Calculated properties

## AlMoB MAB phase
r2SCAN meta-GGA results
magnetic moment: 0.00 μB/formula unit

## spinel Cr<sub>2</sub>HgS<sub>4</sub>
OFR2 results
magnetic moment per formula unit: 6.00 μB

## CuNi<sub>4</sub>Hf in F-43m
r2SCAN meta-GGA results
magnetic moment: 0.00 μB per formula unit

## Pt<sub>8</sub>Rh<sub>8</sub>Sc<sub>6</sub>Si<sub>7</sub> in Fm-3m
r2SCAN meta-GGA results
total spin moment: 0.00 μB/formula unit

## NbZr<sub>7</sub>O<sub>16</sub> in P1
r2SCAN meta-GGA results
remark: the magnetic order is undecided
total magnetic moment: 1.00 μB per formula unit

## Fe<sub>2</sub>RuBa<sub>3</sub>Se<sub>9</sub> in P-3m1
r2SCAN meta-GGA results
remark: another spin order may be lower
net moment per formula unit: 11.27 μB

## TaScB<sub>4</sub> in Pmmm
DFT (PBE) results
net moment: 0.00 μB per formula unit

## KPa₃Rb₂S₈ in R3m
r2SCAN+rVV10 results
total magnetic moment: 2.00 μB per formula unit

## YTc2 in P63/mmc
r2SCAN meta-GGA results
magnetic moment: 0.00 μB/formula unit

## RuYGeSb in Immm
r2SCAN meta-GGA results
net magnetic moment: 0.00 μB per formula unit

## Co<sub>4</sub>LaCaAs<sub>4</sub> in P4/mmm
WC results
net magnetic moment per formula unit: 3.00 μB

## InCdBa in C2/m
r2SCAN meta-GGA results
net moment: 0.00 μB/formula unit

## CrBaN<sub>2</sub> in Cmce
r2SCAN meta-GGA results
total spin moment: 0.00 μB per formula unit

## W<sub>12</sub>RhSc<sub>11</sub>O<sub>48</sub> in P2/m
r2SCAN+U results
magnetic moment: 0.00 μB per formula unit

## AlMg<sub>30</sub>CuO<sub>32</sub> in P4/mmm
HSE06 hybrid DFT results
net moment: 0.00 μB per formula unit

## VCu<sub>2</sub>LiS<sub>4</sub> in P222
r2SCAN meta-GGA results
magnetic moment: 0.00 μB per formula unit